Computed values

* Fe3Cr12S20 [P-1]: r²SCAN Js 0.51 T, P(EF) 100 %